DFT results

zircon-type ScVO4 (I41/amd) by SCAN+rVV10 -> cell volume V (Z = 4) 280.2 Å³, volume per atom 11.67 Å³
rhombohedral manganese cobalt palladium antimonide Mn$_{2}$CoPdSb$_{2}$ (R3m) by PET-OMat-S (machine-learned potential) -> conventional cell volume (hexagonal axes) 327.6 Å³, number of atoms in the cell 18
orthorhombic tantalum molybdenum ruthenium silicide Ta$_{2}$MoRu$_{3}$Si$_{3}$ (Amm2) by r²SCAN -> unit cell volume 259.1 Å³, number of atoms in the cell 18
TiSn2Se4 (Pbam) by r²SCAN+rVV10 -> conventional cell volume 373.9 Å³, number of atoms in the cell 14, volume per atom 26.71 Å³
triclinic C$_{28}$H$_{26}$Mn$_{2}$N$_{4}$O$_{10}$ (P$\bar{1}$) by r²SCAN+rVV10 -> volume of the unit cell 655.2 Å³, number of formula units Z 1
LaMn2AsF4 (R3m) by r²SCAN+U -> conventional cell volume (hexagonal axes) 484.6 Å³, number of formula units Z 3
inverse spinel Mg2TiO4 (Imma) by r²SCAN+rVV10 -> cell volume 297.6 Å³, number of atoms in the cell 28
monoclinic Lu$_{3}$O$_{3}$(BO$_{3}$) (C2/m) by r²SCAN+rVV10 -> cell volume (40 atoms) 475.6 Å³, volume per atom 11.89 Å³
monoclinic KFeS$_{2}$ (potassium dithioferrate) (C2/c) by r²SCAN+rVV10 -> cell volume 385.8 Å³, number of formula units Z 4
orthorhombic intermetallic Sc$_{6}$CoNi (Cmmm) by GGA-PBEsol -> unit cell volume 311.2 Å³, number of atoms in the cell 16, volume per atom 19.45 Å³
rhombohedral CdGa$_{2}$Te$_{4}$ (cadmium gallium telluride) (R$\bar{3}$m) by DFT-LDA -> volume of the unit cell (hexagonal axes, Z = 3) 637.5 Å³
monoclinic MgZn$_{3}$S$_{2}$Se$_{2}$ (Pm) by SevenNet-0 (machine-learned potential) -> volume of the unit cell (8 atoms) 181.4 Å³, volume per atom 22.67 Å³